SnGe$_2$C$_4$Si (I$\bar{4}$2m, #121)
functional: GFN1-xTB (tight binding)
energy relative to the I$\bar{4}$ ordering: -9.585 meV atom⁻¹